{"formula": "SrScNpO6", "sg": "P-31c", "case": "237Np Mössbauer spectrum", "xc": "r²SCAN", "δ_IS (Np, rel. to NpAl2) [mm/s]": -82, "e²qQ for Np [mm/s]": 54.76, "EFG V_zz (Np) [×10²¹ V/m²]": 28.0, "EFG asymmetry parameter η at the Np site": 0.00}